Simulation summary

BeSnPSb in Cc by r2SCAN → cell volume 378.5 Å³, number of formula units Z 4
ZnAl3O5 in No. 2 by r2SCAN → cell volume 673.9 Å³, number of atoms in the cell 72, volume per atom 9.360 Å³
Ru4IrPtNi2Al8 in No. 42 by PBEsol → cell volume (64 atoms) 831.2 Å³, volume per atom 12.99 Å³
Sn2VO4 in No. 135 by r2SCAN+U+rVV10 → cell volume 411.0 Å³, number of atoms in the cell 28
BaCaGe in No. 62 by r2SCAN → cell volume 400.1 Å³, number of formula units Z 4
Sr2Ag6AlGa3 in No. 187 by HSE06 → cell volume 254.2 Å³, number of atoms in the cell 12
RbNpO3 in No. 221 by r2SCAN+U → cell volume 80.20 Å³, number of atoms in the cell 5
Hf2NiSn3 in R-3m by HSE06 → cell volume (hexagonal axes) 356.6 Å³, number of atoms in the cell 18